Simulation summary

1. orthorhombic CsPdTlAs<sub>2</sub> (space group Cmcm): r2SCAN+rVV10 magnetic moment 0.00 μB per formula unit
2. monoclinic Ti<sub>3</sub>SnO<sub>7</sub> (space group P2<sub>1</sub>/m): DFT-r2SCAN total magnetic moment 0.00 μB per formula unit
3. Cu5Ga (space group P-62m): DFT-r2SCAN net moment 0.00 μB per formula unit
4. Pt2SnGe (space group Pmmn): DFT-r2SCAN magnetic moment 0.00 μB per formula unit
5. Ba2AlRuO6 (space group Fm-3m): DFT-r2SCAN total magnetic moment per formula unit 0.00 μB
6. hexagonal TiMn<sub>6</sub>Sn<sub>4</sub>As<sub>2</sub> (space group P6/mmm): DFT-r2SCAN magnetic moment 0.00 μB/formula unit
7. ScNbSi2O8 (space group I-4m2): DFT-r2SCAN magnetic moment 0.00 μB/formula unit
8. hexagonal RbAgSe (space group P6<sub>3</sub>/mmc): DFT-r2SCAN total spin moment 0.00 μB/formula unit
9. rhombohedral Li<sub>3</sub>Sc<sub>3</sub>Nb<sub>2</sub>C<sub>4</sub> (space group R-3m): DFT-r2SCAN total magnetic moment per formula unit 0.68 μB
10. monoclinic Rb<sub>2</sub>MnTiCl<sub>6</sub> (space group C2/m): r2SCAN+U+rVV10 (remark: the magnetic order is undecided) net moment 0.00 μB/formula unit
11. monoclinic Ba<sub>2</sub>CoIn<sub>2</sub>O<sub>6</sub> (space group Cm): DFT-r2SCAN (remark: another spin order may be lower) total spin moment 2.79 μB/formula unit
12. AlB2-type manganese diboride: r2SCAN+D4 (remark: in its own antiferromagnetic order) net moment 0.00 μB/formula unit
13. tetragonal Ti<sub>4</sub>CoAg (space group P4/mmm): DFT (LDA) net moment per formula unit 0.00 μB
14. tetragonal HfNiP (space group I4<sub>1</sub>md): DFT-r2SCAN net moment per formula unit 0.00 μB
15. rhombohedral Ba<sub>2</sub>Ni<sub>9</sub>B<sub>6</sub> (space group R-3m): DFT-r2SCAN total spin moment per formula unit 0.00 μB
16. V6WO12 (space group R-3): DFT (LDA) (remark: other calculations of this phase find no net moment) net moment per formula unit 12.00 μB
17. orthorhombic FeIn<sub>2</sub> (space group Fmmm): DFT-PBEsol (remark: not the ground state) total spin moment per formula unit 0.00 μB
18. cubic Na<sub>3</sub>TaTe<sub>4</sub> (space group P-43m): DFT-PBE magnetic moment per formula unit 0.00 μB
19. orthorhombic Y<sub>4</sub>Se<sub>3</sub> (space group Cmmm): DFT-r2SCAN net magnetic moment 0.00 μB per formula unit
20. monoclinic KCuCrF<sub>6</sub> (space group P2<sub>1</sub>/c): r2SCAN+U net moment 0.00 μB/formula unit
21. tetragonal SmCu2Sn2 (space group P4/nmm): DFT-HSE06 (remark: other calculations of this phase find no net moment) total spin moment 6.04 μB per formula unit
22. tetragonal CuFeO<sub>2</sub>F (space group P4/nmm): r2SCAN+U magnetic moment 0.00 μB per formula unit
23. tetragonal HfVSb (space group I4/mmm): DFT-r2SCAN total magnetic moment 0.00 μB per formula unit
24. monoclinic Li<sub>2</sub>Ni<sub>11</sub>CdBi<sub>7</sub> (space group Pm): DFT-PBE total magnetic moment 0.00 μB per formula unit